Calculated properties

According to HSE06, the (100) surface of LaCuW2O8 (P-1) (ending in O over O and LaO, from the bulk band edges) has a surface ionisation energy of 5.58 eV.
At the HSE06 level, L12 CrPt3 (Pm-3m) shows an average DOS within approximately ±0.4 eV of the Fermi level of 0.786 states/eV per atom, a spin polarisation of the electronic states near the Fermi level of 56.88 % and a maximum local spin moment of 3.422 μB. In the lab, it shows an ordered moment of 2.22 μB (for Cr, 300 K, ordered alloy).
According to PET-OMAD-S (machine-learned potential), Ag2HgSnSSe3 (Cm) (remark: without LO-TO splitting) has a highest Γ-point phonon frequency of 305 cm^-1.
According to r2SCAN, CrNiP (P$\bar{6}$2m, No. 189) has an elastic constant C$_{11}$ of 286 GPa, an elastic constant C$_{12}$ of 103 GPa, an elastic constant C$_{13}$ of 109 GPa, an elastic constant C$_{33}$ of 266 GPa and an elastic constant C$_{44}$ of 101 GPa.
According to r2SCAN, Ti$_{4}$GeSi$_{3}$ (P2$_{1}$/m, No. 11) has a formation energy from the elements of -0.75 eV per atom.
According to r2SCAN, CuNiCr$_{4}$Se$_{8}$ (F$\bar{4}$3m, No. 216) has a Ni–Se nearest-neighbor distance of 2.35 angstrom, a Cu–Se nearest-neighbor distance of 2.38 angstrom and a Cr–Se nearest-neighbor distance of 2.51 angstrom.
According to revTPSS, SrLaC$_{4}$ (I4$_{1}$/amd, No. 141) has a net magnetization of 0.00 Bohr magnetons per atom.
According to r2SCAN+rVV10, MnIn$_{4}$ON$_{4}$ (Cmc2$_{1}$, No. 36) has a calculated E$_{g}$ of 0.00 eV.